Calculated properties

compound	space group	case	theory	formation energy with the Fermi level at midgap [eV]
LiSi2N3	Cmc21, no. 36	lithium antisite on the silicon site, in the growth regime where the defect forms most readily	r2SCAN with HSE06 band edges	2.55